DFT results

Ag3Ga3Se8Si [No. 81]
functional: r2SCAN+rVV10 and r2SCAN
electron Frohlich coupling: 0.361
electron polaron binding: 9.5 meV
electron polaron mass: 0.17 m_e
mean longitudinal polar phonon: 26 meV